Computed values

Crystal  Space group  Theory  Remark  Result
rhombohedral PdZrF6  R-3, No. 148  r2SCAN  -  conventional cell volume (hexagonal axes, Z = 3) 369.4 Å³
trigonal Ba16Ga8TaNb7O48  P3m1, No. 156  r2SCAN  -  conventional cell volume 1076 Å³; number of formula units Z 1
cubic ZrNb3C4  Pm-3m, No. 221  r2SCAN  -  conventional cell volume 93.18 Å³; number of atoms in the cell 8
orthorhombic FrSrAt3  Cmcm, No. 63  r2SCAN+rVV10  -  conventional cell volume (20 atoms) 1014 Å³
CsCl-type ScZn  -  LDA  -  conventional cell volume 34.49 Å³; number of atoms in the cell 2
trigonal TiMo2Se4S2  P3m1, No. 156  r2SCAN+rVV10  -  conventional cell volume 186.7 Å³; number of formula units Z 1
tetragonal Ge2Sn  I41/amd, No. 141  PET-OMAD-S (machine-learned potential)  -  conventional cell volume 319.6 Å³; number of atoms in the cell 12
hexagonal WC  P-6m2  B3LYP  -  conventional cell volume (Z = 1) 21.20 Å³
orthorhombic HAlO2  Pmn21, No. 31  r2SCAN  -  conventional cell volume 56.41 Å³; number of formula units Z 2
monoclinic Ca2ScAgTe4  P2/m, No. 10  PET-OMAD-S (machine-learned potential)  -  conventional cell volume 225.5 Å³; number of formula units Z 1
orthorhombic sodium bromide  Cmcm, No. 63  PET-OMat-S (machine-learned potential)  doubtful: it relaxed to a cell whose proportions differ from the given one's by over 8%  conventional cell volume (8 atoms) 244.5 Å³
rhombohedral AuAg2CuIn  R3m, No. 160  r2SCAN  -  conventional cell volume (hexagonal axes, 15 atoms) 261.5 Å³
NbIr  P4/mmm  PBEsol  -  conventional cell volume 31.07 Å³; number of formula units Z 1
orthorhombic germanium oxide  Fddd, No. 70  PET-OMAD-S (machine-learned potential)  -  conventional cell volume 251.7 Å³; number of atoms in the cell 24; volume per atom 10.49 Å³
monoclinic Cd3SnPb2As3Sb3  Cm, No. 8  HSE06  -  conventional cell volume (24 atoms) 780.9 Å³; volume per atom 32.54 Å³
VMo2GeSi5  I4mm  PBE  -  conventional cell volume (18 atoms) 245.8 Å³; volume per atom 13.66 Å³